DFT results

crystal & space group & method & result \\
\hline
C$_8$H$_{18}$N$_2$NiP$_2$S$_2$ & P2$_1$/c & r2SCAN+rVV10 & n-type DOS effective mass 7.7 m₀; effective density of states for electrons at T = 300 K 5.4e+20 cm^-3; CB1–CB2 separation 0.00 eV; effective mass of a hole (m*$_h$) 2.6 m₀; m$_h$* (DOS) 8.0 m₀; N$_V$ (300 K) 5.7e+20 cm^-3 \\
Cm$_2$Br$_3$ & C2/m & r2SCAN+rVV10 & n-type DOS effective mass 5.7 m₀; effective density of states for electrons at T = 300 K 3.4e+20 cm^-3; CB1–CB2 separation within the CBM spin channel 0.10 eV; effective mass of a hole (m*$_h$) 5.4 m₀; m$_h$* (DOS) 6.3 m₀; N$_V$ (300 K) 4e+20 cm^-3 \\